First-principles data

When tetragonal HfSiS (#129) is calculated with optB86b-vdW, the formation energy is -1.23 eV per atom.
We ran r2SCAN+rVV10 on triclinic Ag₃Au₂Br₈ (#2) and found that its formation energy is -0.28 eV per atom.
When cubic Fr₂NaAmF₆ (#225) is calculated with r2SCAN meta-GGA, the formation energy is -3.34 eV per atom.
When Ba2BiTaO6 (C2/m) is calculated with r2SCAN0, the formation energy is -2.75 eV per atom.